CdPt (No. 187) | PBEsol | unit cell volume (2 atoms) 33.55 Å³
Sn2STe (No. 123) | rev-vdW-DF2 | unit cell volume 115.0 Å³ | number of formula units Z 1 | volume per atom 28.76 Å³
YTa4C5 (No. 87) | r2SCAN | unit cell volume (20 atoms) 236.2 Å³ | volume per atom 11.81 Å³
V3MoGe8 (Immm) | PBEsol | unit cell volume 347.3 Å³ | number of formula units Z 2
LaAu2Zn2B (No. 123) | MACE-MPA-0 (machine-learned potential) | unit cell volume 110.5 Å³ | number of formula units Z 1
FeB (Pnma) | PBEsol | unit cell volume (Z = 4) 61.87 Å³
aluminum fluoride (No. 65) | r2SCAN | unit cell volume 470.0 Å³ | number of atoms in the cell 40
LaCaNi4In2 (P-6m2) | HSE06 | unit cell volume (8 atoms) 158.3 Å³ | volume per atom 19.78 Å³